First-principles data

According to HSE06+D3, a sheet of HfZr2TiS8 [P2] (2 layers) has a cleavage energy Ecl of 0.26 J/m^2. According to DFT (r2SCAN), orthorhombic Fe2MnB4 [Immm, #71] has a manganese electric field gradient (Vzz) of 1.97 ×10²¹ V/m², an EFG asymmetry parameter η at the Mn site of 0.46, a magnitude of the Mn quadrupole coupling constant of 15.8 MHz, a maximum manganese nuclear quadrupole resonance (NQR) frequency of 4.55 MHz, an iron electric field gradient (Vzz) of -3.32 ×10²¹ V/m² and an EFG asymmetry parameter η at the Fe site of 0.46. According to DFT (r2SCAN), triclinic NbCaO4 [P-1, #2] has an energy above the ground-state hull of 67 meV per atom, a cohesive energy of the solid of 6.18 eV/atom and a density ρ of 3.86 g/cm³. According to r²SCAN+U, Bi2MnF8 [C2/m] has a Néel point of 1.6 K, a magnetic ordering temperature in the mean-field approximation of 7.3 K, a Weiss constant θ of -8.2 K, a magnon bandwidth W of 0.77 meV and a fastest spin-wave speed of 0.44 km s⁻¹. According to DFT (r2SCAN), tetragonal Be2CuPt3 [P4/mmm, #123] has a DOS(EF) (with SOC) of 0.25 per eV per atom and a cohesive energy including spin-orbit coupling of 5.08 eV/atom. At the PBEsol+D3(BJ) level, triclinic AlPTe2Se2 [P1, #1] shows an electron effective mass m* of 0.64 m₀. At the rev-vdW-DF2 level, orthorhombic BiCd2BaSb [Pnma, #62] shows a calculated Eg of 0.00 eV. According to hybrid DFT (HSE06), a neutral vacancy on the Th sublattice in monoclinic Tl2ThLi2S4 [C2/m, #12] (36 atoms/cell) has a calculated largest energy gap near the Fermi level of 1.540 eV and a calculated E_LUMO − E_HOMO of 1.540 eV.